post-aragonite calcium carbonate (space group Pmmn, #59) was studied in rSCAN, where its cell volume equals 104.3 Å³ and its number of formula units Z equals 2.

NiRuIr (space group Imm2, #44) was studied in r2SCAN, where its cell volume (Z = 2) equals 76.68 Å³.

HgZn2S3 (space group P3m1) was studied in PBEsol, where its cell volume (Z = 1) equals 126.6 Å³.

Within r2SCAN+rVV10, Rb2HfTe3 (space group C2/m, #12) is found to have a cell volume (Z = 4) of 892.1 Å³.